Computed values

PaOI3 (C2/m)
functional: r2SCAN+rVV10
total spin moment per formula unit: 0.00 μB

InRbSb2Te4 (R-3m)
functional: r2SCAN+rVV10
magnetic moment per formula unit: 0.00 μB

Ni4RhCoLu6 (I4/mmm)
functional: r²SCAN
remark: another spin order may be lower
total spin moment: 0.89 μB per formula unit

Ni7Co2 (P-31m)
functional: HSE12
net moment: 10.20 μB/formula unit

SnNi2Co15 (P4/nmm)
functional: r²SCAN
remark: the magnetic order is undecided
total magnetic moment: 27.74 μB per formula unit

AlLi5Se4 (P2_1/m)
functional: r²SCAN
total spin moment per formula unit: 0.00 μB

Fe3RuY2 (P6_3/mmc)
functional: HSE
net moment: 7.09 μB/formula unit

AsSeI (P2_1/c)
functional: r2SCAN+rVV10
magnetic moment: 0.00 μB per formula unit

Al4SbAs3 (P-43m)
functional: r2SCAN+rVV10
total spin moment: 0.00 μB/formula unit

TlBiNiCl6 (P312)
functional: r2SCAN+U+rVV10
total spin moment: 0.00 μB per formula unit

NiCeP2 (Pmm2)
functional: r²SCAN
magnetic moment: 0.00 μB/formula unit

Cs3NiO6 (C2)
functional: r2SCAN+U
remark: the magnetic order is undecided
total spin moment: 3.0 μB per formula unit

Co8Ge (I4/mmm)
functional: DFT-LDA
net magnetic moment: 10.54 μB per formula unit

Y3Se2I2 (R-3m)
functional: r2SCAN+rVV10
net moment per formula unit: 0.00 μB

VMnNa2F6 (P2_1/c)
functional: GGA-PBE
magnetic moment: 2.0 μB/formula unit

PdSn2 (Cmce)
functional: r²SCAN
net moment: 0.00 μB/formula unit

AlPt2Nd (R-3m)
functional: GGA-PBE
remark: 4f moments left out
net magnetic moment: 0.00 μB/formula unit

RbCr3O8 (C2/m)
functional: r2SCAN+U
total spin moment: 0.00 μB per formula unit

SnAl2MgN4 (I-42m)
functional: r²SCAN
total magnetic moment per formula unit: 0.00 μB

Eu2AsI (R-3m)
functional: r2SCAN+rVV10
magnetic moment per formula unit: 14.0 μB

delafossite CuAlO2 (R-3m)
functional: r²SCAN
magnetic moment: 0.00 μB/formula unit

InPt6Fe (P4/mmm)
functional: r²SCAN
remark: other calculations of this phase find no net moment
magnetic moment: 5.13 μB per formula unit

Th2AlSi2 (P4/mbm)
functional: r²SCAN
magnetic moment: 0.00 μB/formula unit

CuPN2 (I-42d)
functional: HSE
total magnetic moment: 0.00 μB/formula unit

Zn3Ag (Pmmn)
functional: r²SCAN
magnetic moment: 0.00 μB/formula unit

filled skutterudite Fe4LaSb12
functional: r²SCAN
magnetic moment: 0.00 μB per formula unit

PaTlO4 (R-3m)
functional: r²SCAN
total magnetic moment: 0.00 μB per formula unit

RbAlF4 (rubidium tetrafluoroaluminate) (P4/mmm)
functional: r²SCAN
net moment per formula unit: 0.00 μB

Ni5Si (C2/m)
functional: WC
magnetic moment: 0.00 μB/formula unit

GaInSrO4 (Pnma)
functional: r²SCAN
total magnetic moment per formula unit: 0.00 μB

L12 FeNi3 (Pm-3m)
functional: GGA-PBEsol
total spin moment: 4.71 μB/formula unit

FeMnHoSi2 (Cccm)
functional: r²SCAN
remark: 4f moments left out
magnetic moment: 0.00 μB/formula unit